Simulation summary

Formula; Case; Functional; Unpaired electrons (charge +1); Unpaired electrons (charge 0); Unpaired electrons (charge -1)
double perovskite Ca₃TeO₆; Cl_O, site 4e at 0.26 0.73 0.43; r²SCAN with HSE06 band edges; 0.00; 1; 0.00